Calculated properties

With r2SCAN with HSE06 band edges, we obtain for a crystalline MoVN$_2$ gate electrode on ZrO$_2$, with 2 O/nm² at the interface (remark: a learned potential made the glass; doubtful) a hole barrier height of 3.512 eV.